At the HSE06 hybrid DFT level, orthorhombic NiSBr (Pmmn) shows a computed electronic band gap of 0.06 eV. According to HSE06 hybrid DFT, Ba2SrAs2 (P-3m1) (+1.5% biaxial strain in the (0001) plane, other dimensions held) has a computed min. direct gap of 1.053 eV, an E(ε) − E(0) of 4.143 meV per atom and an avg. in-plane stress (+ = tension) of 1.173 GPa. At the r2SCAN meta-GGA level, trigonal TaMoC (P3m1) shows a single-crystal elastic constant C11 of 512 GPa, a single-crystal elastic constant C12 of 132 GPa, a single-crystal elastic constant C13 of 168 GPa, a single-crystal elastic constant C33 of 512 GPa, a single-crystal elastic constant C44 of 136 GPa and a single-crystal elastic constant C14 of 30.8 GPa. According to r²SCAN+rVV10, amorphous Ta0.62Ba0.15Zr0.13Ge0.1O2.16 (remark: a learned potential made the glass) has a ρ of 6.899 g/cm3, an elastic modulus of 85.842 GPa, an average cation coordination number of 6.161, an average nearest-neighbor bond length of 2.166 Å and an energy of formation of -3.060 eV/atom. At the r²SCAN+SOC level, In2Al4P3Bi3 (P3m1) shows an average DOS within approximately ±0.4 eV of the Fermi level of 0.116 states/eV per atom. According to r2SCAN meta-GGA, tetragonal Y2Ni3P4 (P-4m2) has a resistivity × MFP, worst axis of 29.9 ×10⁻¹⁶ Ω m². At the r2SCAN meta-GGA level, a (0001)-oriented hexagonal SiSb surface (P-6m2) shows a surface IP of 5.16 eV. At the WC level, monoclinic WMo5 (C2/m) (remark: doubtful: the average over energy may be far from the value at the Fermi level itself, and can even change the other way) shows an average DOS within approximately ±0.2 eV of the Fermi level of 0.600 states/eV per atom.